Calculated properties

RPA@r2SCAN run on B4P2NSb (space group P-4m2) finished: ΔHf = 0.02 eV/atom
r²SCAN run on Co2IrPt (space group R-3m) finished: average interband dielectric loss factor ε″ over the 800–2500 nm band = 56